DFT results

tetragonal zinc germanium phosphide (110)/tetragonal copper gallium diselenide (110) heterojunction by r2SCAN+rVV10 with HSE06 band edges → valence-band offset (ZnGeP2 minus CuGaSe2) -0.0286 eV, conduction-band offset (ZnGeP2 minus CuGaSe2) 0.475 eV
Rh5Pd (#123) by r2SCAN meta-GGA → ε″ (interband, 0.5 eV) 195, ε″ (interband, 0.75 eV) 89, ε″ (interband, 1 eV) 64, ε″ (interband, 1.25 eV) 52, ε″ (interband, 1.5 eV) 42, ε″ (interband, 2 eV) 26
RbNbO3 (P-1), (010) surface, ending in half a plane of Rb over O by r2SCAN meta-GGA → half the trace of the surface stress tensor (tensile positive) 0.0 N/m
Li4PoO5 (#2) by r2SCAN meta-GGA → r²SCAN bandgap excluding SOC 1.94 eV
Ca2RhAgN (#123) by r2SCAN meta-GGA → V/N 19 Å³/atom
CsAg3Se2 (C2/m), electrons by r2SCAN+SOC (remark: The undoped crystal's own electrons and holes change the coefficient by 10 μV/K or more up to 10¹⁸ per cm³ at 600 K and up to 10¹⁹ at 900 K, and the second set's often at heavier doping and lower temperature too. Those values hang on the gap, and on giving electrons and holes the same relaxation time. r2SCAN usually makes a gap too narrow. HSE06 gives these bands a gap of 0.94 eV) → Seebeck coefficient α for a doping density of 1e+19/cm³ at 900 K -237 uV/K
amorphous ZrO2–Y2O3–TiO2 (65.9 mol% ZrO2, 11.7 mol% Y2O3, 22.3 mol% TiO2) by r2SCAN+rVV10 (remark: a learned potential made the glass; this method failed its lab check; its conductivities tend to be low) → Allen–Feldman κ at 100 K 0.497 W/m-K, Allen–Feldman κ at 150 K 0.712 W/m-K, Allen–Feldman κ at 200 K 0.865 W/m-K, Allen–Feldman κ at 250 K 0.971 W/m-K, Allen–Feldman κ at 400 K 1.14 W/m-K, Allen–Feldman κ at 500 K 1.19 W/m-K
ordered Ba0.2Sr0.8O (#12) by the RPA on formation and cohesion (on r2SCAN's orbitals) → cohesive energy in the random-phase approximation 4.99 eV per atom, formation energy in the random phase approximation -2.97 eV per atom
Bi3AsO4F4 (#1) by r2SCAN+D3(BJ) → formation energy -1.8 eV per atom
NdMgSn (#139) by r2SCAN meta-GGA → average interband contribution to Im(ε) in the 800–2500 nm range 22
Sr6CuSb2 (#189) by r2SCAN+rVV10 → energy above the ground-state hull 89 meV/atom, cohesive energy 3.02 eV per atom, ρ_calc 4.26 g/cm^3, heat of formation with spin-orbit effects included -0.647 eV per atom
MoMn2B4 (#71) by r2SCAN meta-GGA → bulk modulus K 261 GPa
PdCrO4 (#65), at 300 K by r2SCAN meta-GGA → κL 39 W/m-K, kL (no isotope scattering) 40 W/m-K, lattice thermal conductivity at a crystallite size of 100 nm 23 W/m-K, lattice contribution to the thermal diffusivity 13 mm²/s, isochoric heat capacity per unit volume 2.98 MJ/(m³ K), heat-capacity-weighted anharmonic linewidth (% of frequency) 0.85
Sr2PdSn6 (#164) by r2SCAN meta-GGA → spectral width of the indefinite-permittivity range 0.00 eV, average interband contribution to Im(ε) in the 800–2500 nm range 45
palladium ditelluride (PdTe2) (#36) by r2SCAN+rVV10 → Pd 4d PDOS at EF (states/eV/Pd atom) 0.30, Te 5s PDOS at EF (states/eV/Te atom) 0.027, Te 5p PDOS at EF (states/eV/Te atom) 0.47
Mn2Pd9As (#123) by r2SCAN meta-GGA → Mn atomic magnetic moment μ(Mn) 4.18 μ_B
aluminium phosphide (AlP) (#136), (100) slab by r2SCAN+rVV10 → surface energy per unit area 0.8 J/m2
AgInSeS (I212121), holes by r2SCAN+SOC (remark: The undoped crystal's own electrons and holes change the coefficient by 10 μV/K or more up to 10¹⁸ per cm³ at 600 K and up to 10¹⁹ at 900 K, and the second set's often at heavier doping and lower temperature too. Those values, of which some even have their sign reversed, hang on the gap, and on giving electrons and holes the same relaxation time. r2SCAN usually makes a gap too narrow. HSE06 gives these bands a gap of 1.23 eV) → Seebeck coefficient α for a doping density of 1e+18/cm³ at 900 K -79 uV/K, Seebeck coefficient α for a doping density of 1e+19/cm³ at 900 K 483 uV/K, Seebeck coefficient α for a doping density of 1e+20/cm³ at 900 K 327 uV/K, Seebeck coefficient α for a doping density of 1e+21/cm³ at 900 K 162 uV/K
sodium silicide (NaSi) (#15), Sb dopant on a Si site, site 8f at 0.06 0.2 0.69 by r2SCAN with HSE06 band edges → E_ZPL (hole capture, initial charge 0) 0.93 eV, relaxation energy for hole capture in charge state 0 0.73 eV, mean energy of the phonons coupled to hole capture by a centre of charge 0 18 meV, lower bound on the Huang–Rhys factor S for hole capture in charge state 0 40.5, classical nonradiative hole-trapping barrier (defect charge 0 before capture) 0.01 eV
Ca2TaVO6 (#14) by r2SCAN+U → mean V spin moment together with the spin it induces in its surroundings 2 μ_B
PoSe2 (P-3m1), temperature: 300, bands: hse06, carriers: electrons, doping: 19 by strained cells' levels (r2SCAN, without spin-orbit coupling) → deformation potential Ξ of the conduction band 5.2 eV
Cs3As2Cl9 (P-3m1) by r2SCAN+rVV10 → conduction-band density-of-states effective mass 1.8 m0, effective conduction band density of states (300 K) 5.9e+19 cm⁻³, energy distance from the lowest conduction band to the next 0.09 eV, hole effective mass 1.1 m0, density of states effective mass of holes 1.4 m0, effective density of states for holes at T = 300 K 4.1e+19 cm⁻³
Rb3Ce2MgSe6 (C2/m) by r2SCAN+rVV10 → electric field gradient (EFG) Vzz at magnesium nuclei 0.09 ×10²¹ V/m², EFG asymmetry parameter η at the Mg site 0.17, absolute value of eQV_zz/h at the magnesium nucleus 0.434 MHz, Mg NQR frequency ν_NQR (highest line) 0.129 MHz
Hg3Se2Cl2 (#199), Cl self-interstitial by r2SCAN+rVV10 with HSE06 band edges → (1+/1-) transition level above the valence band 2.10 eV, (1+/1-) transition level below the conduction band 0.79 eV
quaternary Heusler MnFeNiGa (#216) by r2SCAN meta-GGA → elastic modulus c11 165 GPa, elastic modulus c12 123 GPa, elastic modulus c44 127 GPa
CuIn2Se3S (#1) by r2SCAN+rVV10 → elastic modulus c44 20.5 GPa, elastic modulus c55 19.6 GPa, elastic modulus c66 19.9 GPa, elastic modulus c14 1.2 GPa, elastic modulus c15 1.6 GPa, elastic modulus c16 -1.3 GPa
Eu7Cl2F12 (#174), at 300 K by r2SCAN meta-GGA → κL 1.3 W/m-K, kL (no isotope scattering) 1.3 W/m-K, lattice thermal conductivity at a crystallite size of 100 nm 1.1 W/m-K, lattice contribution to the thermal diffusivity 0.54 mm²/s, isochoric heat capacity per unit volume 2.38 MJ/(m³ K), heat-capacity-weighted anharmonic linewidth (% of frequency) 5.1
TlSe-type In0.5Ga0.5Te (#140), at 1 GPa by MACE-MPA-0 (machine-learned potential) → min. optical phonon freq. at Γ (imag. as negative) -25.73 cm^-1
La2NiPdC (#123) by r2SCAN meta-GGA → unscreened Drude plasma frequency ħω_p 3.81 eV, unscreened plasma energy (minimum over polarisation directions) 3.25 eV, lowest bulk plasmon energy 7.59 eV, solar absorptance αs (opaque) 49 %, visible transmittance T_vis at a film thickness of 10 nm 26 %, spectral width of the indefinite-permittivity range 0.00 eV
amorphous SiO2-GeO2-ZrO2 (molar ratio 63:25:12) by r2SCAN+rVV10 (remark: a learned potential made the glass; the cells have voids; this method failed its lab check; its conductivities tend to be low) → Allen–Feldman κ at 600 K 0.812 W/m-K
Na3Sr3SbAs2 (#189) by HSE06 hybrid DFT → calculated bandgap 1.4 eV
CaAgAl3 (#63) by r2SCAN meta-GGA → V/N 20 Å³/atom